DFT results

tetragonal Sn8Mg in I4/mmm was studied in PET-OMat-S (machine-learned potential), where its min. optical phonon freq. at Γ (imag. as negative) equals -27.72 cm-1.

Within r2SCAN meta-GGA, CsPaB2O6 in Pmn21 is found to have a m*_DOS (electrons) of 23 m_0, a conduction band effective density of states N_c at 300 K of 2.7e+21 per cm³, an E_CB2 − E_CB1 of 0.00 eV, a m_h of 1.7 m_0, a hole density-of-states effective mass of 3.4 m_0 and an effective density of states in the valence band at 300 K of 1.6e+20 per cm³.

Within r2SCAN meta-GGA, Cu3Ag2Au2 in C2/m is found to have an average Cu Bader charge of 0.23 e, an average Ag Bader charge of 0.10 e and an average Au Bader charge of -0.45 e.

Within HSE06 hybrid DFT, orthorhombic InSc2YN4 in Cmmm (+1% (001) biaxial strain) is found to have a calculated VBM–CBM gap of 1.81 eV.

Within r2SCAN meta-GGA, Sr2PtInO6 in P21/c is found to have a root-mean-square displacement of Sr along one axis at 298 K of 0.087 Å, a root-mean-square displacement of Pt along one axis at 298 K of 0.054 Å, a root-mean-square displacement of In along one axis at 298 K of 0.064 Å and a root-mean-square displacement of O along one axis at 298 K of 0.093 Å.

Within r2SCAN meta-GGA, RuAl on top of AlSb (001) is found to have an interfacial energy σ of 0.71 J m-2.

orthorhombic InY4Te2 in Cmcm was studied in r2SCAN+rVV10, where its V_zz at the In nucleus equals -4.36 ×10²¹ V/m², its η_Q(In) equals 0.78, its modulus of the indium nuclear quadrupole coupling e²Qq/h equals 81.3 MHz, its highest In NQR frequency equals 12.9 MHz, its V_zz at the Te nucleus equals -2.99 ×10²¹ V/m² and its η_Q(Te) equals 0.23.

trigonal NaKFrSb in P-3m1 was studied in HSE06 hybrid DFT, where its C33 equals 6.07 GPa, its C44 equals 6.76 GPa, its VRH Poisson's ratio equals 0.203, its polycrystalline P-wave velocity equals 2.108 km s⁻¹, its transverse wave speed c_T in a polycrystalline solid equals 1.287 km s⁻¹ and its Θ_D (elastic) equals 119.6 K.

BiMnRuO6 in P42nm was studied in r2SCAN+U, where its plasma frequency equals 0.87 eV, its Fermi velocity v_F (rms) equals 2.29 ×10⁵ m/s, its bulk resistivity × electron mean free path equals 159 ×10⁻¹⁶ Ω m², its smallest principal plasma frequency equals 0.80 eV, its plasma frequency along the direction where it is highest equals 1.00 eV and its ρλ along the most favorable axis equals 115 ×10⁻¹⁶ Ω m².

The point defect Hf_i in monoclinic HfCu2Te3 in C2/m (under the most favorable growth conditions for the defect) was studied in r2SCAN with HSE06 band edges (remark: further charges may be stable), where its energy of formation for net charge +4 with the electron chemical potential at the VBM equals 2.47 eV, its energy of formation for net charge +3 with the electron chemical potential at the VBM equals 2.39 eV, its energy of formation for net charge +2 with the electron chemical potential at the VBM equals 2.86 eV and its energy of formation for net charge +1 with the electron chemical potential at the VBM equals 3.18 eV.

Al8P2As4BiSb in I-42m was studied in GFN1-xTB (tight binding) (remark: without LO-TO splitting), where its highest optical phonon frequency at Γ equals 383 cm-1.

rhombohedral Al2Au4MgSc in R-3m was studied in r2SCAN meta-GGA, where its modulus of the magnesium nuclear quadrupole coupling e²Qq/h equals 0.243 MHz, its highest Mg NQR frequency equals 0.073 MHz, its V_zz at the Al nucleus equals 0.96 ×10²¹ V/m², its η_Q(Al) equals 0.00, its modulus of the aluminum nuclear quadrupole coupling e²Qq/h equals 3.41 MHz and its highest Al NQR frequency equals 1.02 MHz.

tetragonal Al2BaGe2 in I4/mmm was studied in r2SCAN meta-GGA, where its heat of formation equals -0.39 eV atom⁻¹.

The point defect F_Te in tetragonal AlInMgTe4 in I-4 was studied in HSE06 hybrid DFT (remark: further charges may be stable), where its (+1/-1) defect level above the top of the valence band equals 1.15 eV and its (+1/-1) defect level below the bottom of the conduction band equals 1.03 eV.

Within r2SCAN+rVV10 with HSE06 band edges, monoclinic CuAl (001) on loellingite FeAs2 (101) (remark: this method failed a lab check: a barrier's change between two metals on one substrate) is found to have an n-type SBH of 0.81 eV and a p-type SBH of 0.51 eV.

The point defect V_Li in orthorhombic lithium triniobate in Cmcm (under the most favorable growth conditions for the defect) was studied in r2SCAN with HSE06 band edges, where its energy of formation for net charge +2 with the electron chemical potential at the VBM equals 0.58 eV, its energy of formation for net charge 0 with the electron chemical potential at the VBM equals 2.72 eV and its energy of formation for net charge -1 with the electron chemical potential at the VBM equals 3.63 eV.